First-principles data

Crystal	Space group	Method	Remark	net magnetization [μB/atom]
V4O5H	Cm, monoclinic	r2SCAN+U	-	0.03
BaPtIn3	I4mm	r2SCAN	-	0.00
CuRaSi2O6	P4/mmm, tetragonal	r2SCAN+rVV10	-	0.00
La2Pt2O7	Fd-3m	LDA	-	0.00
Co3Se2	P4_2/nnm, tetragonal	r2SCAN	-	0.00
Rh2YGe2	I4/mmm, tetragonal	r2SCAN	-	0.00
NaCl	F-43m, cubic	r2SCAN+rVV10	-	0.00
MoSe2O7	P1, triclinic	r2SCAN+rVV10	-	0.00
KRa2CuO4	I4/mmm	r2SCAN	-	0.00
Mn3Co2O8	R3m, rhombohedral	r2SCAN	-	0.38
NaHSe	P3112	r2SCAN	-	0.00
Na6O2(O2)	Immm	r2SCAN+rVV10	-	0.00
Sn2PS	R-3m	r2SCAN	-	0.00
InPdLi2	F-43m, cubic	LDA	-	0.00
Cd2TeSe	P-4m2, tetragonal	r2SCAN+rVV10	-	0.00
W	-	r2SCAN	-	0.00
Ga2Th	P6/mmm, hexagonal	r2SCAN	-	0.00
Mo2Er3B10	P6/mmm, hexagonal	PBE	4f moments left out	0.00
Ca7Ba2B18S36	P-3, trigonal	r2SCAN	-	0.00
Cd4RbAs3	R-3m, rhombohedral	PBE	-	0.00
NiAl3O6	P1	r2SCAN+U	the magnetic order is undecided	0.10
Re2Ti	I4/mmm, tetragonal	r2SCAN	-	0.00
U2CN	I4_1/amd, tetragonal	r2SCAN+rVV10	-	0.70
InCd2LiSe4	Cm, monoclinic	HSEsol	-	0.00
InBaGeH	P3m1, trigonal	r2SCAN+rVV10	-	0.00
SnZnK7Rb	R3m, rhombohedral	r2SCAN	-	0.00
Au2PtLiO4	P2/m, monoclinic	r2SCAN	the magnetic order is undecided	0.09
SnZrS4	P2/m, monoclinic	r2SCAN+rVV10	-	0.00
Tl2Cs2SI2	I4/mmm, tetragonal	r2SCAN+rVV10	-	0.00
PdLi3H4	P-3m1, trigonal	PBEsol	-	0.00
MnSO4	Pnma	r2SCAN+U	-	0.00
RhLi7	Cmm2, orthorhombic	r2SCAN	-	0.00